Task: estimate the DFT (r2SCAN) result for ordered Sr0.25Ca0.75Ag2 (space group Cm).
Answer: mean distance from Ca to its 16 nearest neighbours 3.475 Å and mean distance from Sr to its 16 nearest neighbours 3.491 Å